Formula, Space group, Functional, Reuss bulk modulus KR at 300 K (r2SCAN) [GPa]
Cs2HgPdF6, Fm-3m, "r2SCAN, Reuss's bound at 300 K", 61.7
CoB, Pnma, "r2SCAN, Reuss's bound at 300 K", 308.0
La2InTe, R-3m, "r2SCAN, Reuss's bound at 300 K", 46.6
half-Heusler LiAlSi, -, "r2SCAN, Reuss's bound at 300 K", 63.8